* monoclinic Mg3 Se1 Te2 [Cc, monoclinic]: r²SCAN+rVV10 isochoric heat capacity (50 K) 51.6 J/(mol K), isochoric heat capacity (100 K) 92.4 J/(mol K), isochoric heat capacity (200 K) 129.0 J/(mol K), isochoric heat capacity (298 K) 139.2 J/(mol K), isochoric heat capacity (600 K) 147.0 J/(mol K), isochoric heat capacity (1000 K) 148.8 J/(mol K)
* tetragonal Co1 Cu2 Se4 Sn1 [I-42m, tetragonal]: r²SCAN isochoric heat capacity (50 K) 71.2 J/(mol K), isochoric heat capacity (100 K) 136.8 J/(mol K), isochoric heat capacity (200 K) 179.2 J/(mol K), isochoric heat capacity (298 K) 189.6 J/(mol K), isochoric heat capacity (600 K) 196.8 J/(mol K), isochoric heat capacity (1000 K) 198.4 J/(mol K)
* cubic Fe1 Mg6 O8 [Fm-3m, cubic]: r²SCAN+U isochoric heat capacity (50 K) 9 J/(mol K), isochoric heat capacity (100 K) 61 J/(mol K), isochoric heat capacity (200 K) 195 J/(mol K), isochoric heat capacity (298 K) 270 J/(mol K), isochoric heat capacity (600 K) 344 J/(mol K), isochoric heat capacity (1000 K) 363 J/(mol K)
* orthorhombic K2 Te3 [Pnma, orthorhombic]: r²SCAN+rVV10 isochoric heat capacity (50 K) 74.5 J/(mol K), isochoric heat capacity (100 K) 107.0 J/(mol K), isochoric heat capacity (200 K) 120.0 J/(mol K), isochoric heat capacity (298 K) 122.5 J/(mol K), isochoric heat capacity (600 K) 124.0 J/(mol K), isochoric heat capacity (1000 K) 124.5 J/(mol K)
* triclinic As2 Mg2 O8 Sr1 [P-1, triclinic]: r²SCAN isochoric heat capacity (50 K) 36 J/(mol K), isochoric heat capacity (100 K) 99 J/(mol K), isochoric heat capacity (200 K) 187 J/(mol K), isochoric heat capacity (298 K) 235 J/(mol K), isochoric heat capacity (600 K) 294 J/(mol K), isochoric heat capacity (1000 K) 312 J/(mol K)
* monoclinic As1 F1 O4 Zr1 [C2/m, monoclinic]: r²SCAN isochoric heat capacity (50 K) 18.2 J/(mol K), isochoric heat capacity (100 K) 54.6 J/(mol K), isochoric heat capacity (200 K) 103.6 J/(mol K), isochoric heat capacity (298 K) 128.1 J/(mol K), isochoric heat capacity (600 K) 158.2 J/(mol K), isochoric heat capacity (1000 K) 168.0 J/(mol K)
* LiGe2N3 [Cmc21]: r²SCAN isochoric heat capacity (50 K) 7.2 J/(mol K), isochoric heat capacity (100 K) 30.6 J/(mol K), isochoric heat capacity (200 K) 73.2 J/(mol K), isochoric heat capacity (298 K) 100.2 J/(mol K), isochoric heat capacity (600 K) 133.2 J/(mol K), isochoric heat capacity (1000 K) 143.4 J/(mol K)
* tetragonal Cl1 Na3 O4 W1 [P4/nmm, tetragonal]: r²SCAN isochoric heat capacity (50 K) 47.7 J/(mol K), isochoric heat capacity (100 K) 108.9 J/(mol K), isochoric heat capacity (200 K) 162.0 J/(mol K), isochoric heat capacity (298 K) 184.5 J/(mol K), isochoric heat capacity (600 K) 210.6 J/(mol K), isochoric heat capacity (1000 K) 218.7 J/(mol K)
* chopinite Mg3(PO4)2: r²SCAN isochoric heat capacity (50 K) 16 J/(mol K), isochoric heat capacity (100 K) 68 J/(mol K), isochoric heat capacity (200 K) 156 J/(mol K), isochoric heat capacity (298 K) 209 J/(mol K), isochoric heat capacity (600 K) 281 J/(mol K), isochoric heat capacity (1000 K) 307 J/(mol K); vs lab value: heat capacity 50.934 cal/(mol K) (298 K)
* orthorhombic F5 N2 Nb1 [Imm2, orthorhombic]: r²SCAN+rVV10 isochoric heat capacity (50 K) 59.2 J/(mol K), isochoric heat capacity (100 K) 104.8 J/(mol K), isochoric heat capacity (200 K) 142.4 J/(mol K), isochoric heat capacity (298 K) 160.8 J/(mol K), isochoric heat capacity (600 K) 182.4 J/(mol K), isochoric heat capacity (1000 K) 190.4 J/(mol K)
* trigonal Al2 Cs2 O7 Sb2 [P-3m1, trigonal]: r²SCAN isochoric heat capacity (50 K) 77 J/(mol K), isochoric heat capacity (100 K) 135 J/(mol K), isochoric heat capacity (200 K) 205 J/(mol K), isochoric heat capacity (298 K) 248 J/(mol K), isochoric heat capacity (600 K) 298 J/(mol K), isochoric heat capacity (1000 K) 315 J/(mol K)
* BaAl2S4 [P4/nbm]: r²SCAN+rVV10 isochoric heat capacity (50 K) 38.5 J/(mol K), isochoric heat capacity (100 K) 82.6 J/(mol K), isochoric heat capacity (200 K) 130.9 J/(mol K), isochoric heat capacity (298 K) 151.2 J/(mol K), isochoric heat capacity (600 K) 168.0 J/(mol K), isochoric heat capacity (1000 K) 172.2 J/(mol K)